DFT results

Compound	Space group	Case	Functional	Remark	Result
TiVC2	P4/mmm	-	r2SCAN	-	average linear thermal expansion coefficient at 300 K 7.093 ×10⁻⁶ K⁻¹; Grüneisen parameter at 300 K 1.997; isobaric heat capacity Cp at T = 300 K 71.20 J/(mol K); entropy at 298.15 K 55.44 J/(mol K)
Mg5Ni6Al	Immm	-	r2SCAN	-	E_above_hull 48 meV atom⁻¹; atomisation energy per atom 3.54 eV/atom; electronic DOS g(EF) 0.34 per eV per atom; unenhanced Sommerfeld coefficient γ 9.6 mJ/(mol K²); crystal density 5.19 g/cm³
K2PdC2	P-3m1	-	r2SCAN	-	heat capacity at constant volume (50 K) 40.5 J/(mol K); heat capacity at constant volume (100 K) 69.5 J/(mol K); heat capacity at constant volume (200 K) 94.5 J/(mol K); heat capacity at constant volume (298 K) 104.5 J/(mol K); heat capacity at constant volume (600 K) 115.0 J/(mol K); heat capacity at constant volume (1000 K) 120.0 J/(mol K)
WRu2Ir	Ama2	-	r2SCAN	-	E_above_hull 13 meV atom⁻¹; atomisation energy per atom 7.15 eV/atom; electronic DOS g(EF) 0.63 per eV per atom; unenhanced Sommerfeld coefficient γ 5.92 mJ/(mol K²); crystal density 16.96 g/cm³; spin-orbit-corrected formation energy per atom -0.224 eV/atom
CuAu7Ga2Sb2	I4/mmm	-	r2SCAN	-	E_above_hull 75 meV atom⁻¹; atomisation energy per atom 3.25 eV/atom; electronic DOS g(EF) 0.35 per eV per atom; unenhanced Sommerfeld coefficient γ 9.8 mJ/(mol K²); crystal density 12.22 g/cm³; spin-orbit-corrected formation energy per atom -0.044 eV/atom
Ge–As–Te–S glass (11 at.% Ge, 30 at.% As, 43 at.% Te and 16 at.% S)	-	-	r2SCAN+rVV10	a learned potential made the glass	vibrational entropy S_vib at 300 K 5.12 k_B per atom; zero-point energy (ZPE) 26.0 meV atom⁻¹
CaNi2PtAl2	Cmmm	-	PBEsol+DMFT	-	Sommerfeld coefficient 5.868 mJ/(mol K²)
Pd4Te	P-421c	(001) surface, 14.4 Å film	PBEsol+DMFT	-	Sommerfeld coefficient 6.515 mJ/(mol K²)
Sc3Pd2PtIn3	P-62m	-	r2SCAN	-	E_above_hull 42 meV atom⁻¹; atomisation energy per atom 4.54 eV/atom; electronic DOS g(EF) 0.84 per eV per atom; unenhanced Sommerfeld coefficient γ 17.82 mJ/(mol K²); crystal density 8.40 g/cm³; spin-orbit-corrected formation energy per atom -0.854 eV/atom
NiPdIn4	P4/mmm	-	PBEsol+DMFT	-	Sommerfeld coefficient 6.378 mJ/(mol K²)
Ba2AgAu6Si	R-3m	-	r2SCAN	-	E_above_hull 57 meV atom⁻¹; atomisation energy per atom 3.73 eV/atom; electronic DOS g(EF) 0.40 per eV per atom; unenhanced Sommerfeld coefficient γ 9.5 mJ/(mol K²); crystal density 10.75 g/cm³; spin-orbit-corrected formation energy per atom -0.512 eV/atom
Ru4HfSi3	Im-3m	-	PBEsol	-	average linear thermal expansion coefficient at 300 K 9.586 ×10⁻⁶ K⁻¹; Grüneisen parameter at 300 K 2.659; isobaric heat capacity Cp at T = 300 K 184.88 J/(mol K); entropy at 298.15 K 219.12 J/(mol K)